According to r2SCAN+rVV10, cubic Ta(100) grown on hexagonal Nb$_3$Se$_4$(10$\bar{1}$0) has a W$_{sep}$ of 2.32 J/m², a shortest film–substrate distance of 2.55 Å and a Φ(Ta) − Φ(Nb$_3$Se$_4$) of 0.45 eV.